Computed values

At the DFT (r2SCAN) level, Ba<sub>2</sub>ZnN<sub>2</sub> in #139 shows a net magnetisation of 0.00 μB per formula unit.

At the DFT (r2SCAN) level, Co<sub>6</sub>AgRu<sub>2</sub>Al<sub>6</sub> in #69 (remark: another spin order may be lower) shows a magnetic moment per formula unit of 8.37 μB.

According to r2SCAN+rVV10, TlPbF<sub>3</sub> in #62 has a magnetic moment of 0.00 μB/formula unit.

At the DFT-PBEsol level, LiMoCl<sub>6</sub> in #148 (remark: another spin order may be lower) shows a magnetic moment of 1.00 μB/formula unit.

At the r2SCAN+U+rVV10 level, Hg2CrF8 in C2/m shows a net magnetisation of 2.00 μB per formula unit.

According to r2SCAN+D3(BJ), WV<sub>3</sub>S<sub>4</sub>Te<sub>4</sub> in #187 (remark: another spin order may be lower) has a net magnetisation of 3.29 μB per formula unit.

According to DFT (r2SCAN), L10 PdCd has a total magnetic moment of 0.00 μB per formula unit.

At the DFT (r2SCAN) level, LaMo<sub>3</sub>N<sub>5</sub> in #28 shows a net moment per formula unit of 0.00 μB.

At the r2SCAN+rVV10 level, Cs<sub>2</sub>YInBr<sub>6</sub> in #14 shows a net magnetisation of 0.00 μB per formula unit.

According to DFT (r2SCAN), Nb<sub>3</sub>ReOs<sub>2</sub> in #164 has a net magnetic moment of 0.00 μB/formula unit.

According to optPBE-vdW, Fe<sub>2</sub>AgAl<sub>3</sub> in #123 (remark: other calculations of this phase find no net moment) has a total magnetic moment per formula unit of 0.68 μB.

At the r2SCAN+U level, NiRhTeO<sub>6</sub> in #102 shows a net magnetic moment of 3.00 μB/formula unit.